DFT results

Sc₃CoGa₃Ge₂ [P-62m]; PBEsol; density of electronic states g(E) within roughly 0.2 eV on either side of the Fermi level 0.304 states/eV per atom; polycrystalline shear modulus in the Voigt-Reuss-Hill approximation 76.80 GPa; Young's modulus (Voigt–Reuss–Hill average) 186.3 GPa; c11 192.0 GPa; c12 60.30 GPa; c13 67.05 GPa